DFT results

| Formula | Method | Remark | Total thermal conductivity (T = 100 K) [W/m-K] | Total thermal conductivity (T = 150 K) [W/m-K] | Total thermal conductivity (T = 200 K) [W/m-K] | Total thermal conductivity (T = 250 K) [W/m-K] | Total thermal conductivity (T = 400 K) [W/m-K] | Total thermal conductivity (T = 500 K) [W/m-K] |
|---|---|---|---|---|---|---|---|---|
| amorphous W₀.₆₂Zr₀.₂₁N₀.₁₇ | DFT (r2SCAN) | a learned potential made the glass; some cells are partly ordered; this method failed its lab check | 1.69 | 2.40 | 3.08 | 3.77 | 5.90 | 7.36 |